DFT results

HSE06+D3(BJ) gives TaMoS3Te (P3m1, No. 156) a formation energy of -0.97 eV/atom. r2SCAN+U predicts that LaAg2CuF8 (P-1, No. 2) has a ρ × λ (worst axis) of 198 ×10⁻¹⁶ Ω m² and a spin polarization of the current of 100 %.